Li₂AuBi in F4̄3m / GGA-PBEsol / unit-cell volume (16 atoms) 299.3 Å³
AlTi4N3 in P63/mmc / OFR2 / volume of the unit cell 178.1 Å³ / number of atoms in the cell 16
W₃Mn in Fm3̄m / r2SCAN+rVV10 / conventional cell volume 239.7 Å³ / number of formula units Z 4
La₃Sn₄Bi in I4/mcm / r²SCAN / unit-cell volume 976.0 Å³ / number of atoms in the cell 32
Ga₃SiCN₃ in Pm / GGA-PBEsol / unit cell volume 88.24 Å³ / number of formula units Z 1 / volume per atom 11.03 Å³
BaPdO₃ in P6₃mc / r²SCAN / unit cell volume (10 atoms) 150.9 Å³
Rb2AgFeCl6 in Fm-3m / r2SCAN+U+rVV10 / unit-cell volume (Z = 4) 1021 Å³
Hg3WO6 in R-3 / r²SCAN / unit cell volume (hexagonal axes, Z = 3) 915.6 Å³
InGaTe2 in I222 / r²SCAN / unit-cell volume 496.4 Å³ / number of formula units Z 4 / volume per atom 31.03 Å³
(SF₃)(BF₄) in R3 / HSE06+D3 / cell volume (hexagonal axes, 27 atoms) 497.3 Å³
Nb₆GeSb in Pm3̄ / DFT-LDA / unit cell volume (Z = 1) 138.0 Å³ / volume per atom 17.25 Å³
ZrIrSn in Pnma / r²SCAN / unit cell volume 235.8 Å³ / number of formula units Z 4
Al3PAs2 in P-3m1 / rVV10 / unit cell volume (6 atoms) 110.8 Å³ / volume per atom 18.47 Å³
L12 Pd3Fe in Pm-3m / MACE-MPA-0 (machine-learned potential) / conventional cell volume (4 atoms) 59.22 Å³
zinc-blende ZnS in F-43m / DFT-LDA / cell volume V 149.6 Å³ / number of formula units Z 4
ZrS in P4/nmm / MS0 / unit cell volume (Z = 2) 72.20 Å³
WRe in Pm3̄m / SevenNet-l3i5 (machine-learned potential) / unit cell volume (Z = 1) 31.01 Å³
fcc Pt / r²SCAN / unit cell volume (4 atoms) 61.30 Å³
NaZr₂BTe₂ in P3̄m1 / r2SCAN+rVV10 / unit-cell volume (Z = 1) 133.1 Å³
Tl2CaBr8 in C2/m / r2SCAN+rVV10 / unit cell volume 757.5 Å³ / number of formula units Z 2 / volume per atom 34.43 Å³
UPd₂Pb₂ in I4/mmm / GGA-PBEsol / unit cell volume 226.6 Å³ / number of formula units Z 2
In₂BPSb₂ in P3m1 / PET-OMat-S (machine-learned potential) / unit-cell volume 159.8 Å³ / number of formula units Z 1
rock-salt ZrN in Fm-3m / DFT-LDA / cell volume V (Z = 4) 91.84 Å³
Y3Pt2Ga in P4/mmm / GGA-PBEsol / unit cell volume 126.8 Å³ / number of atoms in the cell 6
SrGeTe₂ in R3̄m / DFT-LDA / unit cell volume (hexagonal axes, 12 atoms) 360.3 Å³
ZnPd2Cu in Fm-3m / HSE / unit cell volume 220.2 Å³ / number of formula units Z 4 / volume per atom 13.76 Å³
ZnSiN₂ in P3m1 / GGA-PBE / cell volume (Z = 1) 43.10 Å³
WIr₈Hg in I4/mmm / r²SCAN / cell volume V 599.2 Å³ / number of formula units Z 4
AcTiO₃ in I4/mcm / r²SCAN / volume of the unit cell 256.6 Å³ / number of atoms in the cell 20 / volume per atom 12.83 Å³
BaAu2GeSe4 in C2221 / r2SCAN+rVV10 / cell volume (Z = 4) 863.7 Å³ / volume per atom 26.99 Å³
wurtzite LiBr in P6₃mc / CHGNet 0.3.0 (machine-learned potential) / volume of the unit cell 102.8 Å³ / number of formula units Z 2
Hf₅C₃Bi₂ in I4/mmm / r²SCAN / unit cell volume 375.8 Å³ / number of formula units Z 2 / volume per atom 18.79 Å³